Calculated properties

Q: What does r2SCAN+U give for Mn3MoO6 in R-3?
A: The magnetic moment is 0.50 μB/atom.